{"compound": "(100) AlLaO3 surface", "space_group": "No. 140", "method": "r2SCAN meta-GGA", "surface ionization energy [eV]": 6.4}
{"compound": "BaCuSiZn", "space_group": "No. 160", "method": "HSE06 hybrid DFT", "remark": "doubtful: it includes the strain energy of another functional's geometry", "energy of formation [eV/atom]": -0.2}